Computed values

Task: estimate the MACE-MPA-0 (machine-learned potential) result for orthorhombic SrNbO3 (space group Imma).
Answer: unit cell volume (20 atoms) 268.8 Å³ and volume per atom 13.44 Å³

Q: What does r2SCAN+rVV10 give for Mg3I2Cl4 (space group C2/m)?
A: The cell volume V (Z = 2) is 488.9 Å³.

Task: estimate the r²SCAN result for tetragonal V4O (space group P4/nmm).
Answer: volume of the conventional unit cell 118.1 Å³, number of formula units Z 2 and volume per atom 11.81 Å³

Q: What does GGA-PBEsol give for cubic lithium bismuthide?
A: The volume of the conventional unit cell is 293.4 Å³ and the number of formula units Z is 4.

Task: estimate the r²SCAN result for rhombohedral Sc3InGaN5 (space group R3m).
Answer: cell volume V (hexagonal axes, 30 atoms) 336.7 Å³

Q: What does PBE+D3 give for triclinic niobium pentabromide (NbBr5) (space group P-1)?
A: The unit cell volume is 370.4 Å³ and the number of formula units Z is 2.

Q: What does MEAM (force field) give for monoclinic Pt3Ni4 (space group C2/m)?
A: The volume of the unit cell is 179.6 Å³ and the number of formula units Z is 2.

Task: estimate the MS2 result for tetragonal ZnBeGe2N4 (space group I-4).
Answer: unit cell volume 163.4 Å³ and number of atoms in the cell 16